At the PBE0 level, Sr2HfGeO6 (I4/m) shows a unit cell volume of 245.2 Å³ and a number of formula units Z of 2.

According to r²SCAN, La2ZnO2Cl4 (P-4m2) has a unit cell volume of 193.4 Å³ and a number of formula units Z of 1.

At the GGA-PBEsol level, ordered Cd0.5Zn0.5WO4 (P2) shows a unit cell volume (12 atoms) of 141.4 Å³.

According to r2SCANh, scheelite-type HfGeO4 has a unit cell volume (Z = 4) of 246.0 Å³.

According to r²SCAN, PtSnSb (Pmn21) has a unit cell volume (Z = 2) of 141.3 Å³ and a volume per atom of 23.55 Å³.

According to SevenNet-l3i5 (machine-learned potential), CeNiHg (P-62m) has a unit cell volume of 186.9 Å³ and a number of formula units Z of 3.

At the r²SCAN level, Pb4SnSe5 (I4/mmm) shows a unit cell volume of 581.5 Å³ and a number of formula units Z of 2.

According to r²SCAN, Sc2OsRh (Fm-3m) has a unit cell volume (16 atoms) of 263.2 Å³ and a volume per atom of 16.45 Å³.

At the GGA-PBE level, Pr2Zn17 (R-3m) shows a unit cell volume (hexagonal axes, Z = 3) of 946.8 Å³ and a volume per atom of 16.61 Å³.

At the r²SCAN level, Ce2Co2Ge2C (C2/m) shows a unit cell volume of 242.2 Å³ and a number of formula units Z of 2.

According to r²SCAN, HfNbONS2 (P21) has a unit cell volume (36 atoms) of 533.2 Å³ and a volume per atom of 14.81 Å³.

At the r2SCAN0 level, CsCl-type CsBr (Pm-3m) shows a unit cell volume (2 atoms) of 80.06 Å³.